First-principles data

At the r2SCAN meta-GGA level, hexagonal PaOs3B (P-6m2) shows a magnetic moment of 0.00 μB/formula unit. According to r2SCAN+U, monoclinic SrFeF5 (C2/c) has a magnetic moment of 0.00 μB/formula unit. At the r2SCAN meta-GGA level, cubic EuGeF6 (Fm-3m) shows a magnetic moment of 7.00 μB/formula unit. At the r2SCAN+rVV10 level, orthorhombic CsBa24O24 (Cmmm) shows a magnetic moment of 0.00 μB/formula unit.